- CaLaSiO₃N (Pnma): HSE unit cell volume (Z = 4) 420.6 Å³
- RbNaSe (P4/nmm): GGA-PBEsol unit cell volume 182.3 Å³, number of formula units Z 2, volume per atom 30.38 Å³
- NiRuSi₄ (P4/mmm): optB88-vdW unit cell volume 88.32 Å³, number of formula units Z 1, volume per atom 14.72 Å³
- WP2 (C2/m): PET-OMat-S (machine-learned potential) unit cell volume 179.0 Å³, number of atoms in the cell 12, volume per atom 14.92 Å³
- FeSnN2 (Pna21): r²SCAN unit cell volume (16 atoms) 217.0 Å³
- K₂MgCl₂Br₂ (I4/mmm): SCAN unit cell volume (Z = 2) 397.5 Å³
- Y₂C₃ (I-43d): r²SCAN unit cell volume (Z = 8) 560.0 Å³, volume per atom 14.00 Å³
- Sn2ZnO3 (Pmn21): GGA-PBEsol unit cell volume 218.6 Å³, number of atoms in the cell 12
- CdPtCl₆ (P-31c): r²SCAN+rVV10 unit cell volume 396.2 Å³, number of formula units Z 2, volume per atom 24.76 Å³
- Hf6MoZn5 (Cmmm): r²SCAN unit cell volume (24 atoms) 427.0 Å³
- MgAl₂O₄ spinel (Fd-3m): SCAN unit cell volume 524.6 Å³, number of formula units Z 8
- Hf2WTiTe8 (C2/m): r²SCAN+rVV10 unit cell volume (Z = 2) 679.4 Å³
- ScB₁₃C (Ima2): r²SCAN unit cell volume (60 atoms) 454.8 Å³
- Ni₄Zn₂Ga₇ (C2/m): GGA-PBE unit cell volume (Z = 2) 410.0 Å³, volume per atom 15.77 Å³
- Ga₂BiSbSe₈ (Cmmm): MACE-MPA-0 (machine-learned potential) unit cell volume (Z = 2) 652.6 Å³
- RbKAgAs (P2₁/m): LDA unit cell volume 229.8 Å³, number of atoms in the cell 8
- RuNiGe₂ (P4/mmm): LDA unit cell volume 51.30 Å³, number of formula units Z 1, volume per atom 12.82 Å³
- CdMn₂ZrO₆ (R3): MACE-MPA-0 (machine-learned potential) unit cell volume (hexagonal axes) 362.4 Å³, number of formula units Z 3
- VMoRhPt (Pmmm): r²SCAN unit cell volume 56.96 Å³, number of formula units Z 1
- AgCuIn2Te4 (I-4): PET-OMat-S+D3(BJ) (machine-learned potential) unit cell volume (16 atoms) 505.1 Å³
- C14H20O2 (P21/c): r²SCAN+rVV10 unit cell volume 629.3 Å³, number of atoms in the cell 72
- Zr2PdNiCu2In2 (P-4m2): PET-OMat-S (machine-learned potential) unit cell volume 134.2 Å³, number of atoms in the cell 8, volume per atom 16.77 Å³
- MgNi₂₆Pd₂In₈Ga₃N₈ (Pm): r²SCAN unit cell volume 567.8 Å³, number of formula units Z 1, volume per atom 11.83 Å³
- Ni₂Cu₄Al₉ (P-3m1): SevenNet-0 (machine-learned potential) unit cell volume 217.9 Å³, number of formula units Z 1